Calculated properties

Compound & Symmetry & Case & Theory & Remark & Unpaired electron count at charge +1 & Unpaired electron count at charge 0 \\
\hline
tetragonal BeCN2 & I-4m2 & Li_i center & r2SCAN with HSE06 band edges & further charges may be stable & 0.00 & 1 \\